CsCl-type CaPd (Pm-3m) by GGA-PBEsol -> resistivity at 300 K of a square wire 8 nm wide 18.9 μΩ cm